Calculated properties

- Zr₃SnN in No. 63: PBEsol volume of the conventional unit cell (Z = 4) 358.0 Å³, volume per atom 17.90 Å³
- Ba₃In₂WO₉ in No. 164: r2SCAN+rVV10 conventional cell volume 214.5 Å³, number of formula units Z 1
- BaSrCa₂P₂O in No. 107: MACE-MPA-0+D3(BJ) (machine-learned potential) unit cell volume (14 atoms) 337.0 Å³, volume per atom 24.07 Å³
- HfZrInN in P-3m1: PBEsol conventional cell volume 133.8 Å³, number of formula units Z 2
- Fr₄HgAsP in No. 11: PET-MAD-S 1.6 (machine-learned potential) unit cell volume 655.4 Å³, number of atoms in the cell 14, volume per atom 46.81 Å³
- Sr6N2BiP in Fm-3m: PET-OMAD-S+D3(BJ) (machine-learned potential) volume of the conventional unit cell 1010 Å³, number of formula units Z 4
- CoGe7 in P4/mmm: r2SCAN volume of the unit cell (Z = 1) 142.2 Å³
- PbGe₂Si₂ in No. 44: HSE06 cell volume V 493.6 Å³, number of atoms in the cell 20
- FeAl10Mo9O30 in P1: r2SCAN+U unit cell volume 593.5 Å³, number of atoms in the cell 50, volume per atom 11.87 Å³
- HfZr₂TaSi₄ in No. 47: PET-MAD-S 1.6 (machine-learned potential) volume of the conventional unit cell 139.8 Å³, number of atoms in the cell 8, volume per atom 17.47 Å³
- LiNiFeF₆ in No. 12: PBE conventional cell volume 410.8 Å³, number of atoms in the cell 36
- Zr2MoAu in P4/mmm: HSE06 unit-cell volume (4 atoms) 76.56 Å³
- LaN2 in I4/mcm: PBE conventional cell volume (12 atoms) 172.2 Å³, volume per atom 14.35 Å³
- Ca₆Ag₅Sb in No. 71: r2SCAN unit-cell volume 614.6 Å³, number of formula units Z 2, volume per atom 25.61 Å³
- perovskite KCoF3 in Pm-3m: MACE-MPA-0 (machine-learned potential) volume of the unit cell 71.40 Å³, number of atoms in the cell 5, volume per atom 14.28 Å³
- galena (PbS) in Fm-3m: SCAN cell volume 210.8 Å³, number of formula units Z 4
- ScAlAs2S8 in P-4: PET-OMat-S (machine-learned potential) volume of the conventional unit cell (12 atoms) 322.8 Å³
- Ce₂Ti₂O₅S₂ in No. 139: r2SCAN unit-cell volume (22 atoms) 347.6 Å³
- ZrNi₂Si₂ in No. 139: PBEsol unit cell volume (Z = 2) 134.1 Å³
- CrRh₂ in No. 194: r2SCAN+rVV10 volume of the unit cell 77.60 Å³, number of formula units Z 2
- Na₂BeSiSe₄ in No. 121: r2SCAN cell volume 343.4 Å³, number of atoms in the cell 16
- CaCe₂UO₈ in No. 139: HSE06 conventional cell volume (Z = 2) 303.4 Å³
- GeSi₄C₅ in No. 82: GFN1-xTB (tight binding) unit-cell volume 229.2 Å³, number of atoms in the cell 20, volume per atom 11.46 Å³
- HfTiRh6 in P4/mmm: HSE06 volume of the conventional unit cell 114.6 Å³, number of formula units Z 1